{"formula": "(010)-oriented Ba2MgO3 surface", "sg": "C2/c", "xc": "DFT (r2SCAN)", "specific surface energy [J/m²]": 0.61}
{"formula": "HgIn4Te3", "sg": "Pmn21", "case": "(100) surface, ending in half a plane of Te over In", "xc": "r2SCAN+rVV10", "specific surface energy [J/m²]": 0.37}
{"formula": "(001)-oriented La3Si3Cl2 surface", "sg": "C2/m", "case": "terminated by Si over Cl", "xc": "r2SCAN+rVV10", "specific surface energy [J/m²]": 0.78}
{"formula": "(110)-oriented CrIrGa2 surface", "sg": "Fm-3m", "case": "8.5 Å film", "xc": "PET-OMat-S (machine-learned potential)", "specific surface energy [J/m²]": 1.01}